Calculated properties

Crystal & Space group & Case & Functional & Remark & Result \\
\hline
orthorhombic Ca4MgSi2N6 & Fddd, #70 & - & r²SCAN & - & Cv(50 K) 29 J/(mol K); Cv(100 K) 91 J/(mol K); Cv(200 K) 183 J/(mol K); Cv(298 K) 235 J/(mol K); Cv(600 K) 294 J/(mol K); Cv(1000 K) 312 J/(mol K) \\
orthorhombic La3Ge5 & Fdd2, #43 & - & r²SCAN & - & E above hull 0.0 meV atom⁻¹; cohesion energy 4.75 eV per atom; density of states at the Fermi energy 0.50 per eV per atom; unrenormalised electronic heat capacity coefficient 9.36 mJ/(mol K²); crystallographic density Dx 6.45 g/cm^3 \\
orthorhombic Cu2ZnAl2 & Pmmn, #59 & - & r²SCAN & - & E above hull 25 meV atom⁻¹; cohesion energy 3.46 eV per atom; density of states at the Fermi energy 0.23 per eV per atom; unrenormalised electronic heat capacity coefficient 2.70 mJ/(mol K²); crystallographic density Dx 5.69 g/cm^3 \\
orthorhombic TaPd5 & Cmmm, #65 & - & PBEsol+DMFT & - & γ 6.558 mJ/(mol K²) \\
CaLa9Y2 & P4/mmm & - & r²SCAN & - & cohesion energy 3.81 eV per atom; density of states at the Fermi energy 0.68 per eV per atom; unrenormalised electronic heat capacity coefficient 19.1 mJ/(mol K²); crystallographic density Dx 5.28 g/cm^3 \\
SrNb8O14 & Pbam & - & r2SCAN, quasi-harmonic to first order, at constant pressure, with the electrons' part, if any & - & Cp(300 K) from r2SCAN 451 J/(mol K) \\
tetragonal BaAu2Zn9 & I41/amd, #141 & - & r²SCAN & - & E above hull 23 meV atom⁻¹; cohesion energy 2.13 eV per atom; density of states at the Fermi energy 0.32 per eV per atom; unrenormalised electronic heat capacity coefficient 9.1 mJ/(mol K²); crystallographic density Dx 9.00 g/cm^3; E_form (SOC) -0.301 eV per atom \\
rhombohedral CaPd(BO3)2 & R-3, #148 & - & r²SCAN & - & phonon entropy Sph(50 K) 5 J/(mol K); phonon entropy Sph(100 K) 27 J/(mol K); phonon entropy Sph(200 K) 85 J/(mol K); phonon entropy Sph(298 K) 139 J/(mol K); phonon entropy Sph(600 K) 268 J/(mol K); phonon entropy Sph(1000 K) 382 J/(mol K) \\
VRh3 & Pm-3m & - & PET-OMAD-S (machine-learned potential) & - & lowest q = 0 optical phonon frequency ν_opt (minus sign if imaginary) 137.4 cm^-1; average linear CTE at 300 K 8.741 ×10⁻⁶ K⁻¹; mode-averaged Grüneisen parameter at T = 300 K 2.390; Cp at 300 K 95.04 J/(mol K); entropy at 298.15 K 118.40 J/(mol K) \\
CoMn3N4 & C2/m & - & r2SCAN, quasi-harmonic to first order, at constant pressure, with the electrons' part, if any & - & Cp(300 K) from r2SCAN 168.0 J/(mol K) \\
monoclinic Ti5VPb2O & Cm, #8 & - & PBEsol+DMFT & - & γ 33.885 mJ/(mol K²) \\
L12 TiPt3 & - & - & PBEsol+DMFT & - & γ 2.992 mJ/(mol K²) \\
monoclinic CrCo5(100) slab & C2/m, #12 & 11.0 Å film & PBEsol+DMFT & - & γ 51.852 mJ/(mol K²) \\
FeTe & Cmme & - & r2SCAN+rVV10 & - & Cv(50 K) 18.4 J/(mol K); Cv(100 K) 34.2 J/(mol K); Cv(200 K) 44.8 J/(mol K); Cv(298 K) 47.4 J/(mol K); Cv(600 K) 49.2 J/(mol K); Cv(1000 K) 49.6 J/(mol K) \\
tetragonal CaLaBi & I4/mmm, #139 & - & r2SCAN+rVV10 & - & E above hull 5 meV atom⁻¹; cohesion energy 3.93 eV per atom; density of states at the Fermi energy 0.46 per eV per atom; unrenormalised electronic heat capacity coefficient 3.27 mJ/(mol K²); crystallographic density Dx 6.48 g/cm^3; E_form (SOC) -0.907 eV per atom \\
hexagonal TiNb2AlB8 & P6/mmm, #191 & - & r²SCAN & - & E above hull 23 meV atom⁻¹; cohesion energy 6.56 eV per atom; density of states at the Fermi energy 0.21 per eV per atom; unrenormalised electronic heat capacity coefficient 6.0 mJ/(mol K²); crystallographic density Dx 5.41 g/cm^3 \\
monoclinic Ag6Ga2Sn & C2/c, #15 & - & r²SCAN & - & E above hull 64 meV atom⁻¹; cohesion energy 2.85 eV per atom; density of states at the Fermi energy 0.26 per eV per atom; unrenormalised electronic heat capacity coefficient 5.49 mJ/(mol K²); crystallographic density Dx 9.10 g/cm^3; E_form (SOC) 0.052 eV per atom \\
amorphous N50Si50 at 3.029 g/cm³ & - & - & r2SCAN+rVV10 & a learned potential made the glass & vibrational entropy S_vib at 300 K 1.32 k_B per atom; ZPVE 103 meV atom⁻¹ \\
tetragonal LaTaRu & P4/nmm, #129 & - & r²SCAN & - & E above hull 112 meV atom⁻¹; cohesion energy 6.28 eV per atom; density of states at the Fermi energy 1.14 per eV per atom; unrenormalised electronic heat capacity coefficient 8.07 mJ/(mol K²); crystallographic density Dx 10.08 g/cm^3; E_form (SOC) -0.227 eV per atom \\
β-yttrium disilicate (Y2Si2O7) & C2/m, #12 & - & r²SCAN & - & mode-averaged Grüneisen parameter at T = 300 K 0.252; Cp at 300 K 187.7 J/(mol K); entropy at 298.15 K 181.5 J/(mol K) \\
MoCr4Pt & F-43m & - & r²SCAN & - & E above hull 313 meV atom⁻¹; cohesion energy 4.06 eV per atom; density of states at the Fermi energy 1.00 per eV per atom; unrenormalised electronic heat capacity coefficient 14.22 mJ/(mol K²); crystallographic density Dx 10.84 g/cm^3; E_form (SOC) 0.151 eV per atom \\
hexagonal ScCuZn & P-6m2, #187 & - & r²SCAN & - & E above hull 34 meV atom⁻¹; cohesion energy 3.43 eV per atom; density of states at the Fermi energy 0.57 per eV per atom; unrenormalised electronic heat capacity coefficient 4.05 mJ/(mol K²); crystallographic density Dx 5.95 g/cm^3 \\
a-Sb8As6Te86 & - & - & r2SCAN+rVV10 & a learned potential made the glass & vibrational entropy S_vib at 300 K 6.22 k_B per atom; ZPVE 16.4 meV atom⁻¹ \\
tetragonal Zr4PdAu & P4/mmm, #123 & - & r²SCAN & - & E above hull 4 meV atom⁻¹; cohesion energy 5.52 eV per atom; density of states at the Fermi energy 0.55 per eV per atom; unrenormalised electronic heat capacity coefficient 7.80 mJ/(mol K²); crystallographic density Dx 8.98 g/cm^3; E_form (SOC) -0.481 eV per atom \\